Computed values

Task: estimate the r²SCAN result for Cs₂AgHgF₆ in #139.
Answer: hull distance 4 meV atom⁻¹, cohesive energy 3.14 eV atom⁻¹, ρ_calc 6.04 g cm⁻³ and ΔHf (incl. SOC) -2.137 eV atom⁻¹